First-principles data

At the DFT (LDA) level, ScMg2Cu2 [P-1] shows a unit cell volume of 88.01 Å³ and a number of formula units Z of 1.

According to r2SCAN+U, CrPtYO5 [P2_12_12_1] has a volume of the conventional unit cell (Z = 4) of 352.3 Å³ and a volume per atom of 11.01 Å³.